First-principles data

Compound, Symmetry, Theory, Remark, net magnetisation [μB per formula unit]
Zr15O8, "P31m, #157", DFT (r2SCAN), the magnetic order is undecided, 0.89
Ce2Zn17, "R-3m, #166", PBEsol+SOC, other calculations of this phase find no net moment, 1.23
Li3NbSe4, "Pmn21, #31", r2SCAN+rVV10, -, 0.00
NaGdO2, I41/amd, PBEsol+U, other calculations of this phase find no net moment, 7.0